DFT-r2SCAN run on Nb2AsN [P63/mmc] finished: density = 8.02 g/cm³, energy above competing phases = 211 meV/atom, cohesive energy = 5.99 eV/atom, states at Fermi level = 0.61 per eV per atom
r2SCAN+U run on HgFe12O13Cl12 [Pm] finished: density = 2.84 g/cm³, energy above competing phases = 27 meV/atom